Formula  Symmetry  Theory  Result
NaSc(SeO3)2  Pnma  PBEsol  conventional cell volume 570.0 Å³; number of formula units Z 4
ZrCuGe  P63/mmc  HSE06  unit-cell volume 97.68 Å³; number of atoms in the cell 6
tetragonal ThC2N4  P4/mmm  r2SCAN  unit cell volume (Z = 1) 94.01 Å³
MgPd2  Fd-3m  r2SCAN  cell volume 405.8 Å³; number of atoms in the cell 24
CaGa2S3Se  P1  PBEsol  volume of the unit cell 161.8 Å³; number of atoms in the cell 7; volume per atom 23.11 Å³
orthorhombic SnZr2  Pnma  LDA  cell volume (12 atoms) 255.0 Å³
trigonal Ga3In5Te4Se4  P3m1  rev-vdW-DF2  cell volume 496.8 Å³; number of atoms in the cell 16
hexagonal Au2Sr  P6/mmm  LAK  unit cell volume 81.57 Å³; number of atoms in the cell 3; volume per atom 27.19 Å³
MgInGaTe4  I-4  PBEsol  unit cell volume 457.2 Å³; number of formula units Z 2
triclinic Pd4Mo4VTi3  P-1  PBEsol  unit cell volume 357.9 Å³; number of atoms in the cell 24; volume per atom 14.91 Å³
B2 AlRu  Pm-3m  r2SCAN  cell volume V 26.54 Å³; number of atoms in the cell 2
orthorhombic TiZr2N3  Immm  PBEsol  unit cell volume (Z = 2) 132.6 Å³
rhombohedral Co3VZr2  R-3m  HSE12s  conventional cell volume (hexagonal axes, Z = 3) 250.2 Å³
tetragonal W2B  I4/mcm  r2SCAN  unit cell volume (12 atoms) 147.1 Å³
AlB2P2Sb  P3m1  PET-MAD-S 1.6 (machine-learned potential)  unit cell volume 99.87 Å³; number of atoms in the cell 6
tetragonal CuNiRhTa  I-4m2  PBEsol  cell volume 104.8 Å³; number of formula units Z 2; volume per atom 13.10 Å³
rhombohedral HfSi3C4  R3m  r2SCAN  cell volume V (hexagonal axes, 24 atoms) 279.9 Å³
Ba3La3YO9  R3  PBEsol  cell volume V (hexagonal axes, Z = 3) 895.3 Å³
rock-salt RbBr  -  r2SCAN  volume of the conventional unit cell (8 atoms) 334.3 Å³
BaNbN2  P4/nmm  r2SCAN  unit cell volume (Z = 2) 137.4 Å³
CaAg4Al2  I4/mmm  r2SCAN  volume of the conventional unit cell 259.3 Å³; number of atoms in the cell 14; volume per atom 18.52 Å³
triclinic Nb2SiTe4  P-1  r²SCAN+rVV10  cell volume (Z = 2) 361.9 Å³
anatase TiO2  I41/amd  BLYP  unit cell volume (12 atoms) 143.5 Å³
orthorhombic InLaSrO4  Pca21  HSE06  unit-cell volume (28 atoms) 436.0 Å³; volume per atom 15.57 Å³
monoclinic CuPt5PdCo4Fe  Pm  r2SCAN  unit cell volume 161.8 Å³; number of atoms in the cell 12; volume per atom 13.48 Å³
monoclinic Ir4GeSi3  Pm  revPBE  cell volume V 119.9 Å³; number of atoms in the cell 8
HfMnGa  I4mm  PBEsol  cell volume V 90.28 Å³; number of atoms in the cell 6
orthorhombic In6La5Sr  Immm  r2SCAN  cell volume V (24 atoms) 752.4 Å³; volume per atom 31.35 Å³
tetragonal GaRbF4  P4/mbm  HSEsol  unit cell volume (12 atoms) 174.4 Å³; volume per atom 14.53 Å³
tetragonal PbGeO4  I-4m2  PBEsol  conventional cell volume (Z = 2) 159.2 Å³; volume per atom 13.26 Å³
monoclinic ThTeCl2  P21/m  r²SCAN+D4  unit cell volume (8 atoms) 224.6 Å³
monoclinic Tl3Y2LaS3TeSe2  Cm  MACE-MPA-0 (machine-learned potential)  unit cell volume (24 atoms) 730.9 Å³